orthorhombic PbSe (Cmcm, orthorhombic), (001) face, PbSe termination above PbSe
functional: r²SCAN+rVV10
tensile surface stress averaged over directions: 0.4 N/m

Nb3Al2N (P4132), (100) surface, ending in Nb over Al
functional: r2SCAN
tensile surface stress averaged over directions: 1.7 N/m

monoclinic Sc3SbSe2 (C2/c, monoclinic), (131) face, Sc3SbSe2 termination above Sc3SbSe2
functional: r2SCAN
tensile surface stress averaged over directions: 1.9 N/m

trigonal Ca2BaTe3 (P-3m1, trigonal), (10-10) face, Ca (out of CaTe) termination above Te (out of CaTe) and BaTe
functional: r²SCAN+rVV10
tensile surface stress averaged over directions: -0.3 N/m

hexagonal V3AsTe3 (P6_3/m, hexagonal), (11-20) face, Te termination above Te, VTe and V
functional: r2SCAN
tensile surface stress averaged over directions: 0.3 N/m

tetragonal SnIn2CdAs4 (I-42m, tetragonal), (001) face, a half-occupied layer of In termination above 2 As
functional: r²SCAN+rVV10
tensile surface stress averaged over directions: 0.4 N/m

SrAg2 (Imma), (001) surface, ending in Sr over 2 Ag
functional: r2SCAN
tensile surface stress averaged over directions: 0.8 N/m

monoclinic YSi (P2_1/m, monoclinic), (100) face, a half-occupied layer of Si termination above Y, YSi, Y, Si, Si, Y, a half-occupied layer of Si and Y2Si
functional: r2SCAN
tensile surface stress averaged over directions: 0.8 N/m